First-principles data

formula; space group; system; method; remark; result
ordered AgInS0.5Te1.5; C2; -; HSE06 hybrid DFT; -; "shortest Ag–X distance (X in the first shell) 2.575 Å; longest Ag–X distance (X = first-shell neighbor) 2.844 Å"
RbPr2CuS4; Cmcm; -; r2SCAN+rVV10; 4f levels left out; "convex hull distance ΔE_hull 0.0 meV per atom; mass density 4.57 g/cm3"
ScZr2Al2; P4/mbm; -; r2SCAN meta-GGA; -; Weiss temperature 20 K
NaGdRe4O16·4H2O; P-4n2; -; r2SCAN meta-GGA; -; "mean onsite force constant of the sodium atoms 33 N/m; mean onsite force constant of the gadolinium atoms 224 N/m; mean onsite force constant of the rhenium atoms 1272 N/m; mean onsite force constant of the oxygen atoms 365 N/m; mean onsite force constant of the hydrogen atoms 270 N/m"
NbW3S7Se; P3m1; under biaxial strain of +1.5% in the (0001) plane, other dimensions fixed; r2SCAN+D3(BJ); -; "mean distance to the closest neighbouring atom 2.443 Å; shortest S–X distance (X in the first shell) 2.418 Å; longest S–X distance (X = first-shell neighbor) 2.458 Å"
manganese chromium vanadium selenide MnCrVSe4; Cm; -; r2SCAN meta-GGA; -; "vibrational Helmholtz free energy at 50 K 29 meV per atom; vibrational Helmholtz free energy at 100 K 25 meV per atom; vibrational Helmholtz free energy at 200 K 6 meV per atom; vibrational Helmholtz free energy at 298 K -25 meV per atom; vibrational Helmholtz free energy at 600 K -161 meV per atom; vibrational Helmholtz free energy at 1000 K -402 meV per atom"
In2SnSe5; P1; -; PET-MAD-S 1.6 (machine-learned potential); -; formation energy from the elements -0.51 eV/atom
BaAg2SiSe4; I-42m; -; r2SCAN+rVV10 and r2SCAN; -; "frequency of the strongest IR mode 413 1/cm; intensity of the strongest IR band 697 km/mol; total infrared intensity 1614 km/mol; maximum polar LO phonon wavenumber 428 1/cm"
SrZrSi2O7; C2; -; r2SCAN meta-GGA; -; VB1–VB2 splitting 0.14 eV
AgHg2InTe4; I-42m; -; r2SCAN+rVV10; -; "rms vibrational amplitude of silver along a single axis at T = 0 K 0.055 Å; rms vibrational amplitude of mercury along a single axis at T = 0 K 0.049 Å; rms vibrational amplitude of indium along a single axis at T = 0 K 0.045 Å; rms vibrational amplitude of tellurium along a single axis at T = 0 K 0.043 Å"
Co2NiGa2 intermetallic; Cmcm; -; r2SCAN meta-GGA; -; "net magnetization 0.53 T; spin polarization at E_F -15 %"
Ti2CN; R-3m; -; r2SCAN meta-GGA; -; formation energy from the elements -1.50 eV/atom